| crystal | symmetry | case | method | remark | surface energy [J/m²] |
|---|---|---|---|---|---|
| tetragonal CsSr2LaMg8Al8N16(110) slab | I4/m, no. 87 | - | r²SCAN | may be polar | 1.6 |
| orthorhombic Sc3GeTe2(102) slab | Fddd, no. 70 | - | r²SCAN | - | 0.7 |
| cubic WSTe(001) slab | F-43m, no. 216 | 10.2 Å film | r2SCAN+SOC | doubtful: it includes the strain energy of another functional's geometry | 0.4 |
| cubic LiZrPtGa(110) slab | F-43m, no. 216 | 4.4 Å film | HSE06 | doubtful: it includes the strain energy of another functional's geometry | 1.7 |
| tetragonal ErCo2Si2(103) slab | I4/mmm, no. 139 | Co-terminated, with Si beneath | r²SCAN | - | 2.0 |
| tetragonal ZrNbFe4Sn2(103) slab | P4/mmm, no. 123 | - | r2SCAN+rVV10 | - | 2.0 |
| Nb2VSi2 | P4/mbm | (100) surface, 13.0 Å film | r²SCAN | - | 2.7 |
| half-Heusler ScPtSb(210) slab | F-43m, no. 216 | - | r²SCAN | - | 1.5 |